With G0W0@r2SCAN (with r2SCAN's spin-orbit coupling added), we obtain for TiBi2O5 (space group Cmc21) a computed least direct gap by G0W0 with spin-orbit coupling of 4.07 eV and a computed excess of the least direct gap over the band gap by G0W0 with spin-orbit coupling of 0.21 eV.
Calculations on WMoPt2 (space group P4/mmm) with DFT-LDA yield a volume of 14.7 Å³/atom.
With r²SCAN, we obtain for Zn2P2O7 (space group C2) an electron density of states mass of 0.53 m_e, an effective density of conduction states at 300 K of 9.8e+18 per cm³, a distance to the next conduction band of 3.07 eV, a hole mass of 3.9 m_e, a hole density of states mass of 8.0 m_e and an effective density of valence states at 300 K of 5.7e+20 per cm³.
Calculations on In2Au2Sc3 (space group Cmmm) with r²SCAN yield a plasma frequency of 3.51 eV, a rms Fermi velocity of 4.37 ×10⁵ m/s, a resistivity times mean free path of 18.9 ×10⁻¹⁶ Ω m², a lowest plasma frequency of 2.43 eV, a highest plasma frequency of 4.02 eV and a resistivity times mean free path along best axis of 15.0 ×10⁻¹⁶ Ω m².